Simulation summary

A (001)-oriented surface of As1 Er1 Te1 in Pnma, #62 (Er-terminated, with Te beneath, from the bulk band edges) was studied in HSE06 (remark: 4f levels left out), where its surface electron affinity equals 4.07 eV.

Within r2SCAN with HSE06 band edges, silicon at the aluminum position ($\mathrm{Si_{Al}}$) in Al2 Mo1 O6 in P4$_2$/mnm, #136 (remark: further charges may be stable) is found to have a transition level above valence band (+1/0) of 1.51 eV and a transition level below conduction band (+1/0) of 0.70 eV.

the F$\bar{4}$3m AlSb (110)/I$\bar{4}$2d AgAlSe$_2$ (101) interface was studied in r2SCAN+rVV10, where its work of separation equals 0.811 J/m², its shortest distance across equals 2.42 Å and its interface dipole equals -0.208 eV.

Hf5 N2 Zr3 in Ibam, #72 was studied in r²SCAN, where its net spin moment (with spin-orbit coupling) equals 0.48 μB per formula unit.

cadmium germanium phosphide chalcopyrite (uniaxially strained by -1% along [001]) was studied in PET-OMat-S (machine-learned potential), where its energy relative to the unstrained cell equals 0.381 meV/atom and its uniaxial stress, positive in tension equals -0.535 GPa.

Cr on Zr's site in CsKZrS3 in C2/c was studied in r2SCAN+rVV10 with HSE06 band edges (remark: further charges may be stable), where its unpaired electrons (charge +2) equals 2, its unpaired electrons (charge 0) equals 2, its unpaired electrons (charge -1) equals 3 and its unpaired electrons (charge -2) equals 4.

Within r²SCAN, CaLaY2 in R-3m is found to have an interband ε2 (0.5 eV) of 78, an interband ε2 (0.75 eV) of 59, an interband ε2 (1 eV) of 38, an interband ε2 (1.25 eV) of 28, an interband ε2 (1.5 eV) of 24 and an interband ε2 (2 eV) of 15.

Fe on Si's site in amorphous ZrSiO4 (mean over sites) was studied in r²SCAN (remark: the same calculation in HSE06 failed its lab check; a learned potential made the glass), where its transition level above valence band (+1/0) equals 0.31 eV, its transition level above valence band (0/-1) equals 1.20 eV, its transition level above valence band (-1/-2) equals 3.16 eV, its transition level above valence band (-2/-3) equals 4.64 eV and its transition level above valence band (+1/-1) equals 0.76 eV.

simmonsite (Na$_2$LiAlF$_6$) was studied in r²SCAN, where its vibrational free energy (50 K) equals 57 meV/atom, its vibrational free energy (100 K) equals 55 meV/atom, its vibrational free energy (200 K) equals 45 meV/atom, its vibrational free energy (298 K) equals 27 meV/atom, its vibrational free energy (600 K) equals -67 meV/atom and its vibrational free energy (1000 K) equals -249 meV/atom.

Within r²SCAN, Ca2 Cl2 Cu2 O4 Yb1 in I4/mmm, #139 is found to have a magnetic moment of 0.00 μB per atom.

Within OFR2, F6 Rh1 Sr1 in R$\bar{3}$, #148 is found to have a magnetic moment of 0.12 μB per atom.

24R-SiC in R3m was studied in r²SCAN, where its refractive indices for light polarised (across c) equals 2.557 and its refractive indices for light polarised (along c) equals 2.587. Experiment gives SiC (6H, P63mc) a refractive index of 2.55 (in the basal plane, 300 K, infrared). Experiment gives SiC (phase not stated) a refractive index of 2.693 (at 589 nm, along c).

Hg1 Mg2 S4 Zn1 in P3m1, #156 was studied in MACE-MPA-0 (machine-learned potential), where its shear modulus (Hill average) equals 20.10 GPa, its Young's modulus (Hill average) equals 53.86 GPa, its elastic constant C11 equals 83.95 GPa, its elastic constant C12 equals 45.16 GPa, its elastic constant C13 equals 37.99 GPa and its elastic constant C33 equals 94.45 GPa.

Be13 C5 N2 in P4/mmm, #123 was studied in r²SCAN, where its density equals 2.35 g/cm³, its energy above competing phases equals 37 meV/atom and its cohesive energy equals 5.34 eV/atom.

Within r2SCAN+rVV10 with HSE06 band edges, a bismuth interstitial ($\mathrm{Bi_{i}}$) in Bi1 Sb3 Te6 in Cm, #8 (remark: further charges may be stable) is found to have a transition level above valence band (+3/+1) of 0.44 eV, a transition level below conduction band (+3/+1) of 0.08 eV, a transition level above valence band (+1/-1) of 0.45 eV and a transition level below conduction band (+1/-1) of 0.07 eV.

Fe1 In1 N1 V2 in P4/mmm, #123 (at the lattice parameters of FeCo$_2$InN) was studied in PBEsol, where its calculated band gap equals 0.00 eV.

Within r2SCAN+rVV10, Sb3 Sn1 in Pmm2, #25 is found to have a states at the Fermi level of 0.44 per eV per atom.

Cs3RbLi2Sb2 in Pm was studied in vdW-DF-C09 (remark: doubtful), where its hole mass (harmonic mean over directions) equals 3.791 m_e.

Within r²SCAN, Al3 Ge2 Ir1 Sc3 in P$\bar{6}$2m, #189 is found to have an absorption of a small sphere in water (400 to 700 nm) of 9.8 μm²/μm³ and an absorption of a small sphere in water (700 to 1350 nm) of 3.5 μm²/μm³.

A (0001)-oriented surface of Al1 Co3 Mn2 in P$\bar{3}$m1, #164 was studied in r²SCAN, where its surface energy equals 2.73 J/m².

An oxygen interstitial ($\mathrm{O_{i}}$) in Ga4 O9 Sr3 in P$\bar{1}$, #2 was studied in r2SCAN with HSE06 band edges (remark: further charges may be stable), where its transition level above valence band (+1/0) equals 1.14 eV, its transition level below conduction band (+1/0) equals 3.50 eV, its transition level above valence band (0/-2) equals 2.62 eV and its transition level below conduction band (0/-2) equals 2.02 eV.

Within PBEsol+DMFT, a (010)-oriented surface of Fe1 Ga1 Ge1 in Fddd, #70 (8.5 Å thick layer) is found to have a largest lasting moment of a d shell in the paramagnet of 1.452 μB, a largest instantaneous moment of a d shell of 2.116 μB and a mass enhancement of the quasiparticles of 2.928.

Within r2SCAN with HSE06 band edges, a selenium-on-sulfur antisite defect ($\mathrm{Se_{S}}$) in S5 Sc4 Se1 in C2/m, #12 (4i, frac. coords. 0.34 0 0.67, growth conditions minimizing the defect's E$_{form}$) (remark: further charges may be stable) is found to have a formation energy with Fermi level at valence band top (charge 0) of -0.05 eV.

Ga4 Pd1 Rh3 Y2 in P$\bar{4}$m2, #115 was studied in r²SCAN, where its interband ε2 (3 eV) equals 9.8 and its interband ε2 (5 eV) equals 5.9.